Calculations on AlMo [P63/mmc] with MS-B86bl yield a unit cell volume (Z = 2) of 61.91 Å³ and a volume per atom of 15.48 Å³.
Calculations on Ca4AsI5 [I4/mmm] with DFT-LDA yield a volume of the conventional unit cell (Z = 2) of 738.4 Å³.
With PET-OMAD-S+D3(BJ) (machine-learned potential), we obtain for Hg5SSe2Te2 [Imm2] a unit cell volume of 585.8 Å³ and a number of formula units Z of 2.
Calculations on Mn4ZrHf [P63mc] with DFT (PBEsol) yield a unit cell volume of 163.8 Å³ and a number of formula units Z of 2.
Calculations on PdSm2BaO5 [P4/mbm] with DFT (PBE) yield a unit cell volume of 267.7 Å³ and a number of atoms in the cell of 18.
With r²SCAN+rVV10, we obtain for BaTeSe6 [R-3] a unit cell volume (hexagonal axes, 24 atoms) of 669.8 Å³ and a volume per atom of 27.91 Å³.
With DFT (PBEsol), we obtain for Zn4BeMgS6 [Cm] a unit-cell volume (24 atoms) of 451.6 Å³ and a volume per atom of 18.82 Å³.
With hybrid DFT (HSE06), we obtain for In3Al2GaP6 [C2/m] a unit-cell volume of 440.5 Å³ and a number of formula units Z of 2.